First-principles data

Crystal & Space group & Theory & Remark & Result \\
\hline
Rb$_{3}$Au$_{3}$P$_{2}$ & R-3m, no. 166 & GGA-PBE & - & cell volume (hexagonal axes, Z = 3) 742.8 Å³ \\
Cs$_{3}$CoO$_{3}$(O$_{3}$) & Ima2, no. 46 & r²SCAN+U & - & unit cell volume 1027 Å³; number of formula units Z 4; volume per atom 25.67 Å³ \\
CsBrF$_{2}$ & R-3m, no. 166 & HSE06 hybrid DFT & - & unit-cell volume (hexagonal axes) 386.0 Å³; number of formula units Z 3 \\
KGaV2O7 & P21 & r²SCAN+U & - & cell volume V (Z = 2) 390.1 Å³; volume per atom 17.73 Å³ \\
RbGeBiI6 & P312 & HSE06 hybrid DFT & - & cell volume (Z = 1) 438.7 Å³; volume per atom 48.74 Å³ \\
ZnCdGeSiO$_{6}$ & Pc, no. 7 & r2SCAN meta-GGA & - & cell volume V 186.4 Å³; number of formula units Z 2; volume per atom 9.320 Å³ \\
cesium silver antimony chloride double perovskite & - & r²SCAN+rVV10 & - & unit-cell volume 1196 Å³; number of atoms in the cell 40; volume per atom 29.91 Å³ \\
cesium manganese tribromide & P6$_{3}$/mmc, no. 194 & vdW-DF-cx & - & volume of the unit cell (10 atoms) 312.7 Å³ \\
Li2Mn2O5 & P-1 & r2SCAN meta-GGA & - & unit-cell volume 162.7 Å³; number of atoms in the cell 18 \\
cubic perovskite strontium stannate & - & r2SCAN meta-GGA & - & unit-cell volume 67.00 Å³; number of atoms in the cell 5 \\
Sc$_{4}$AlN$_{5}$ & I4/m, no. 87 & GGA-PBEsol & - & volume of the conventional unit cell 212.9 Å³; number of formula units Z 2 \\
α-manganese sulphate & - & GGA-PBEsol & - & unit cell volume 288.4 Å³; number of formula units Z 4; volume per atom 12.02 Å³ \\
Rb(ClO$_{4}$)He & F-43m, no. 216 & r2SCAN meta-GGA & - & unit-cell volume 444.1 Å³; number of formula units Z 4; volume per atom 15.86 Å³ \\
thallium arsenic selenide & R3m, no. 160 & BEEF-vdW & - & cell volume (hexagonal axes) 688.4 Å³; number of formula units Z 3 \\
magnesium indium sulfide & P-42m, no. 111 & GGA-PBEsol & - & cell volume (7 atoms) 172.6 Å³ \\
cesium tin fluoride & R3m, no. 160 & rev-vdW-DF2 & - & volume of the unit cell (hexagonal axes, Z = 3) 334.1 Å³ \\
Bi$_{2}$IrCoO$_{6}$ & P4mm, no. 99 & GGA-PBE & - & volume of the conventional unit cell 132.5 Å³; number of atoms in the cell 10; volume per atom 13.25 Å³ \\
YScGa$_{2}$N$_{4}$ & I-4m2, no. 119 & GGA-PBEsol & - & cell volume 182.3 Å³; number of formula units Z 2; volume per atom 11.39 Å³ \\
Al$_2$ClBr$_5$ & Pm, No. 6 & r²SCAN+D3(BJ) & - & cell volume V (8 atoms) 260.7 Å³ \\
MgScN & P42/mmc & r2SCAN meta-GGA & - & unit cell volume 180.8 Å³; number of formula units Z 4; volume per atom 15.07 Å³ \\
niobium monoxide & Pm-3m, no. 221 & r2SCAN meta-GGA & - & unit-cell volume 75.00 Å³; number of atoms in the cell 6 \\
WMo3S8 & Cm & PET-OMAD-S+D3(BJ) (machine-learned potential) & - & conventional cell volume 389.8 Å³; number of formula units Z 2; volume per atom 16.24 Å³ \\
Ga$_{3}$Al$_{2}$P$_{3}$As$_{2}$ & Imm2, no. 44 & MACE-MPA-0 (machine-learned potential) & - & unit cell volume (20 atoms) 436.8 Å³; volume per atom 21.84 Å³ \\
Nb2WSe2S4 & Cm & r²SCAN+rVV10 & - & unit-cell volume (18 atoms) 358.6 Å³ \\
Ca$_{2}$LaAlN & P4/mmm, no. 123 & PET-MAD-S 1.6 (machine-learned potential) & - & conventional cell volume (5 atoms) 122.1 Å³; volume per atom 24.41 Å³ \\
inverse trirutile Cr$_{2}$TeO$_{6}$ & - & MACE-MPA-0 (machine-learned potential) & not the ground state & conventional cell volume (18 atoms) 195.2 Å³ \\
GaAl3O6 & R3 & GGA-PBEsol & - & volume of the unit cell (hexagonal axes) 265.4 Å³; number of atoms in the cell 30 \\
UPtGa$_{5}$ & P4/mmm, no. 123 & GGA-PBEsol & not the ground state & cell volume V (7 atoms) 124.0 Å³ \\
PbSnMgSe$_{3}$ & P2$_{1}$/m, no. 11 & r2SCAN meta-GGA & - & unit cell volume 362.5 Å³; number of formula units Z 2 \\
NbFeAs & P-62m, no. 189 & MS1 & not the ground state; doubtful: it relaxed to a cell whose proportions differ from the given one's by over 8% & cell volume (9 atoms) 128.3 Å³ \\
Sr$_{6}$TaSe$_{8}$ & Fm-3m, no. 225 & SOGGA & - & unit cell volume (Z = 4) 1802 Å³; volume per atom 30.03 Å³ \\
TiNbMo$_{2}$ & P2/m, no. 10 & revPBE & - & unit cell volume (Z = 1) 66.77 Å³; volume per atom 16.69 Å³ \\